DFT results

Pd6ZnAl (Cmmm) / DFT (r2SCAN) / stiffness matrix element C11 213 GPa / stiffness matrix element C12 156 GPa / stiffness matrix element C13 136 GPa / stiffness matrix element C22 201 GPa / stiffness matrix element C23 156 GPa / stiffness matrix element C33 214 GPa